DFT results

* TiBaKF6 (C2/c): r2SCAN+U shortest Ti–F bond length 1.97 Å, shortest K–F bond length 2.57 Å, shortest Ba–F bond length 2.61 Å
* CrLi4SbPo2O12 (P1): r2SCAN shortest Cr–O bond length 1.65 Å, shortest Li–O bond length 1.95 Å, shortest Sb–O bond length 1.95 Å, shortest Po–O bond length 1.99 Å
* TiU3Tl3S8 (R-3m): r2SCAN+rVV10 shortest Ti–S bond length 2.59 Å, shortest U–S bond length 2.74 Å, shortest Tl–S bond length 3.18 Å
* RuMnLaAs2 (I-4m2): r2SCAN shortest Mn–As bond length 2.48 Å, shortest Ru–As bond length 2.48 Å, shortest La–As bond length 3.23 Å
* CrHf6Te2 (P-62m): r2SCAN shortest Hf–Cr bond length 2.61 Å, shortest Hf–Te bond length 2.98 Å
* ordered Ba0.5Sr0.5Pt (Amm2): r2SCAN Pt–Pt nearest-neighbor distance 2.79 Å, shortest Sr–Pt bond length 3.18 Å, shortest Ba–Pt bond length 3.22 Å
* Sr3Ir2H12 (P-3m1): r2SCAN shortest Ir–H bond length 1.66 Å, shortest Sr–H bond length 2.58 Å
* C13H13NO6 (P-1): r2SCAN+rVV10 shortest C–H bond length 1.08 Å, shortest C–O bond length 1.21 Å, shortest O–N bond length 1.23 Å, C–C nearest-neighbor distance 1.35 Å
* Zn3CaSb3 (P63/m): r2SCAN+rVV10 shortest Zn–Sb bond length 2.61 Å, shortest Ca–Sb bond length 3.39 Å
* Sr3Ga3NbSi2O14 (P321): r2SCAN shortest Si–O bond length 1.60 Å, shortest Ga–O bond length 1.83 Å, shortest Nb–O bond length 1.99 Å, shortest Sr–O bond length 2.50 Å
* CuPtTi (Cmcm): r2SCAN shortest Ti–Cu bond length 2.60 Å, shortest Pt–Cu bond length 2.68 Å
* Ra3P4 (Fdd2): r2SCAN+rVV10 P–P nearest-neighbor distance 2.25 Å, shortest Ra–P bond length 3.22 Å
* Na3Ca2SbO6 (Fddd): r2SCAN shortest Sb–O bond length 2.02 Å, shortest Ca–O bond length 2.31 Å, shortest Na–O bond length 2.37 Å
* AgGaTeSe (Cc): r2SCAN+rVV10 shortest Ga–Se bond length 2.43 Å, shortest Ga–Te bond length 2.61 Å, shortest Ag–Se bond length 2.64 Å
* Zn2Pd3La2 (C2/m): r2SCAN shortest Pd–Zn bond length 2.59 Å, shortest La–Pd bond length 3.04 Å
* Mg4ScLa (F-43m): r2SCAN Mg–Mg nearest-neighbor distance 3.00 Å, shortest Sc–Mg bond length 3.53 Å, shortest La–Mg bond length 3.54 Å